Computed values

Within r2SCAN + SOC, Y3FeIn2Al3 (space group P-62m) is found to have an orbital moments (spins along c, Y) of -0.001 μB and an orbital moments (spins along c, Fe) of 0.059 μB.
Hf₂ZrCo (space group Cmcm) was studied in r2SCAN + SOC, where its orbital moments (spins along a, Co) equals 0.034 μB and its orbital moments (spins along c, Co) equals 0.041 μB.